Calculated properties

Formula  Symmetry  Functional  Elastic constant (C11) [GPa]  Elastic constant (C12) [GPa]  Elastic constant (C13) [GPa]  Elastic constant (C22) [GPa]  Elastic constant (C23) [GPa]  Elastic constant (C33) [GPa]
Fe17O18  P-1  r2SCAN+U  264  118  125  247  123  253